Crystal & Symmetry & Functional & Result \\
\hline
Ge4SiS6 & Cc & r2SCAN+rVV10 & unit cell volume (Z = 4) 1041 Å³ \\
CdCl2-type cadmium bromide & No. 166 & PBE+D3(BJ) & conventional cell volume (hexagonal axes, 9 atoms) 261.0 Å³ \\
WReSe₃Te & P3m1 & r2SCAN+rVV10 & conventional cell volume 129.4 Å³; number of formula units Z 1; volume per atom 21.57 Å³ \\
As$_{2}$BiGa$_{3}$ & No. 119 & MACE-MPA-0 (machine-learned potential) & conventional cell volume 319.4 Å³; number of atoms in the cell 12; volume per atom 26.62 Å³ \\